Simulation summary

the hafnium titanium ruthenium nitride Hf2TiRuN4 in Pmmm was studied in SCAN, where its cell volume equals 84.89 Å³, its number of atoms in the cell equals 8 and its volume per atom equals 10.61 Å³.